## CdSb2Se2S2 [Pnma], (001) facet
r2SCAN+D4 results
E_surf: 0.28 J m-2

## LaVFe11 [Imm2]
r²SCAN results
magnetization: 1.64 T
electron spin polarisation at εF: -41 %

## tetradymite-type Sb2SeTe2 [R-3m], -2% biaxial strain in the (11-20) plane
r2SCAN+D3(BJ) results
a-axis length: 4.144 Å
lattice constant c: 29.70 Å
density ρ: 6.417 g cm⁻³
mean nearest-neighbour distance: 2.958 Å
shortest Te nearest-neighbour distance: 2.954 Å
longest Te bond length in the first coordination shell: 2.976 Å
expt.: unstrained Sb2SeTe2 (tetradymite type, R-3m): a = 4.188, c = 29.937 Å

## Sc2Cr2C3 [C2/m]
r²SCAN results
atomic volume: 11.8 Å^3/atom

## Ag2SiS3 [Cc]
r2SCAN shifted to the HSE06 gap results
static index of refraction (electronic only): 2.45
optical dielectric constant: 5.98
index of refraction at 589 nm: 2.60
Δn (long-wavelength limit): 0.064
589 nm birefringence: 0.071
absorption threshold for vertical transitions at α = 1 μm⁻¹: 2.76 eV

## RbMnGaF6 [P312]
r2SCAN+U results
in-plane (ab) hole effective mass: 29 m0

## Ce2YbPdPt2Sn3 [Amm2]
r²SCAN results
net magnetic moment μ: 0.00 Bohr magnetons per atom

## InAsS3 [Pnma], Ge incorporated on the As sublattice, in the growth that favours it most
r2SCAN+rVV10 with HSE06 band edges results
remark: further charges may be stable
defect formation energy with EF halfway between the VBM and CBM: 0.84 eV

## FeCo6Ga5 [P-3m1], (10-10) facet
r²SCAN results
E_surf: 2.04 J m-2

## Ti6RuTeSe [P-62m]
MS-B86bl results
remark: doubtful: it includes the strain energy of another functional's geometry
ΔEf: -0.56 eV atom⁻¹

## FeTe6O13 [P-1]
r2SCAN+U results
magnitude of the Fe spin magnetic moment with spin-orbit coupling: 3.48 Bohr magnetons

## Hf2MoC3 [P-3m1]
r²SCAN results
modulus of rigidity (G): 207 GPa
Young's modulus E: 498 GPa